First-principles data

N replacing O in ZnCaO2 (Pna21) (site 4a at 0.1 0.14 0.45, in the growth that favours it most) was studied in r2SCAN with HSE06 band edges, where its formation energy at the VBM for charge state +1 equals 1.60 eV, its formation energy at the VBM for charge state 0 equals 2.61 eV and its formation energy at the VBM for charge state -1 equals 4.81 eV. CrPtNiO6 (P-31c) was studied in r2SCAN+U, where its unsigned quadrupole coupling constant (QCC) of Cr equals 15.7 MHz, its highest nuclear quadrupole resonance frequency of chromium equals 7.83 MHz, its zz component of the O electric-field-gradient tensor in its principal axis system equals 6.85 ×10²¹ V/m², its O-site field-gradient asymmetry parameter equals 0.21, its unsigned quadrupole coupling constant (QCC) of O equals 4.24 MHz and its highest nuclear quadrupole resonance frequency of oxygen equals 1.26 MHz. Cu2HgSnTe4 (Pc) (no spin) was studied in r2SCAN+rVV10, where its E_f equals -0.15 eV per atom. Within DFT (r2SCAN), Zn5Pd6Ca (Cmmm) is found to have a volume per atom of 15.0 Å^3/atom. Within DFT (r2SCAN), Zr3Mn2Ga (P4/mmm) is found to have a shortest Zr–Ga bond length of 2.93 Å and a shortest Zr–Mn bond length of 2.95 Å. Within r2SCAN with HSE06 band edges, interstitial H in Cs3LiTi7O16 (P1) is found to have an emission FWHM at 300 K for hole capture in charge state 0 of 0.67 eV. Bi2STeF2 (P3m1) was studied in rVV10, where its bulk modulus equals 44 GPa. BiCoY3 (P21/m) was studied in r2SCAN+rVV10, where its Co local moment equals 1.41 μ_B and its Bi local moment equals -0.03 μ_B. Within DFT (r2SCAN), Ga16Co3La4 (P4/mmm) is found to have a volume-normalised absorption cross-section of a small spherical particle in water over 400–700 nm of 10 μm²/μm³ and a volume-normalised absorption cross-section of a small spherical particle in water over 700–1350 nm of 3.0 μm²/μm³. W2VSi6 (Immm) (at 8 GPa) was studied in DFT (r2SCAN), where its volume per atom equals 12.7 Å^3/atom. Conduction electrons in tetragonal AgO was studied in HSE06 + SOC, where its peak τ-scaled power factor σS²/τ at 300 K equals 17 ×10¹⁰ W/(m K² s), its peak τ-scaled power factor σS²/τ at 600 K equals 36 ×10¹⁰ W/(m K² s) and its peak τ-scaled power factor σS²/τ at 900 K equals 49 ×10¹⁰ W/(m K² s). Within r2SCAN+rVV10, TlAsO3 (R-3) is found to have a calculated monolayer band gap of 3.92 eV, a calculated E_g,dir (monolayer) of 4.26 eV and a calculated E_g (monolayer, with SOC) of 3.84 eV.